DFT results

1. Hf3ON [R3m]: OFR2 unit-cell volume (hexagonal axes, 15 atoms) 203.9 Å³
2. Bi2Ca2RbCs [P4mm]: DFT (PBEsol) unit cell volume (6 atoms) 256.5 Å³
3. Ga7As6Sb [R3m]: r2SCAN meta-GGA cell volume V (hexagonal axes, 42 atoms) 990.9 Å³
4. ThRb2I4Cl2 [I4/mmm]: r2SCAN+rVV10 unit cell volume (Z = 2) 741.1 Å³
5. marcasite FeTe2 [Pnnm]: DFT-LDA cell volume 119.4 Å³, number of atoms in the cell 6, volume per atom 19.90 Å³
6. CoFe [Pm-3m]: EAM (force field) unit cell volume 22.75 Å³, number of atoms in the cell 2
7. Ca(HF2)2 [Fddd]: DFT (PBE) cell volume V 623.8 Å³, number of formula units Z 8
8. NbTaCN [R-3m]: PET-OMat-S (machine-learned potential) volume of the conventional unit cell (hexagonal axes) 269.5 Å³, number of atoms in the cell 24
9. anatase HfO2 [I41/amd]: BEEF-vdW cell volume V (12 atoms) 170.6 Å³, volume per atom 14.22 Å³
10. MoWZrS6 [Cm]: r2SCAN+rVV10 cell volume V (Z = 2) 348.5 Å³
11. In3ScN4 [Cm]: DFT (PBE) volume of the unit cell (16 atoms) 255.4 Å³
12. B2 CsCl: PET-OMat-S (machine-learned potential) unit cell volume 74.56 Å³, number of formula units Z 1
13. Sn2PdNi5 [I4/mmm]: PET-OMAD-S (machine-learned potential) volume of the conventional unit cell 208.4 Å³, number of formula units Z 2
14. tetragonal BaO2 [I4/mmm]: DFT (PBEsol) unit cell volume (Z = 2) 97.10 Å³, volume per atom 16.18 Å³
15. CdAu2GeTe4 [Fmm2]: r2SCAN meta-GGA unit cell volume (32 atoms) 1012 Å³
16. In3Al3P2As3Sb [Pmm2]: r2SCAN meta-GGA cell volume 306.9 Å³, number of atoms in the cell 12, volume per atom 25.57 Å³
17. orthorhombic Sb2Se3: HSE06 hybrid DFT cell volume (20 atoms) 584.6 Å³
18. Sc2PCl2 [R-3m]: r2SCAN+rVV10 cell volume (hexagonal axes) 316.4 Å³, number of atoms in the cell 15
19. GeYInSe4 [I-4m2]: DFT (PBE) unit-cell volume 368.7 Å³, number of formula units Z 2
20. Ta2W2S3Se5 [P3m1]: optB88-vdW cell volume V (12 atoms) 251.0 Å³
21. Sc2NAs [R-3m]: PET-OMat-S (machine-learned potential) unit cell volume (hexagonal axes, 12 atoms) 185.6 Å³
22. Lu2O2Se [P63/mmc]: HSE06 hybrid DFT unit cell volume (Z = 2) 163.6 Å³
23. FeLaO2 [R-3m]: r2SCAN+U cell volume V (hexagonal axes, 12 atoms) 222.2 Å³
24. CaO2H2 [Pnma]: r2SCAN+rVV10 cell volume V 193.4 Å³, number of formula units Z 4, volume per atom 9.670 Å³